| Crystal | Theory | Remark | Gate insulator density ρ_ins [g/cc] | ion-clamped dielectric constant of the insulator |
|---|---|---|---|---|
| Ta0.8Zr0.2O2.4/SiGe3 | DFT-r2SCAN | a learned potential made the glass; this method failed its lab check | 6.543 | 3.998 |